Calculated properties

With r2SCAN, we obtain for tetragonal SmAgIn2 intermetallic in #123 (remark: 4f moments left out) a magnetic moment per atom of 0.00 μB per atom.
With PET-OMAD-S (machine-learned potential), we obtain for cubic Sc3AlPb intermetallic in #221 an E_form of 0.07 eV/atom.
With r2SCAN+U+rVV10, we obtain for CrSn2O6 in Pmn21 an E_form of -1.99 eV/atom.
With HSE06, we obtain for monoclinic calcium manganese oxide (Ca5MnO6) in #12 an atomic volume of 13.3 A^3/atom.